Computed values

FrAgCu$_{2}$Se$_{2}$ (C2/m) (+2% biaxial strain in the (010) plane, other dimensions held) was studied in r2SCAN+D3(BJ), where its static dielectric constant ε$_{0}$ equals 7.
Within GGA-PBEsol, Mo$_{4}$Sn$_{3}$PbO$_{16}$ (R3) is found to have a static dielectric constant ε$_{0}$ of 21.
Within GGA-PBEsol, Li2HfBr2I4 (C2/m) is found to have a static dielectric constant ε$_{0}$ of 11.
Within r2SCAN and r2SCAN+rVV10, As$_{2}$Se$_{2}$S (R$\bar{3}$m) is found to have a static dielectric constant ε$_{0}$ of 345.